Simulation summary

With DFT-HSE06, we obtain for a B substitutional on O in hafnon (HfSiO4) (remark: further charges may be stable) a triple acceptor level (2-/3-) above E_v of 6.10 eV and a triple acceptor level (2-/3-) below E_c of 1.13 eV. With DFT-r2SCAN, we obtain for CaLa2Mg2 [No. 63] an orbital-resolved DOS at E_F for Ca 3d (eV⁻¹ per Ca atom) of 0.67, an orbital-resolved DOS at E_F for La 5d (eV⁻¹ per La atom) of 1.38 and an orbital-resolved DOS at E_F for La 4f (eV⁻¹ per La atom) of 0.13.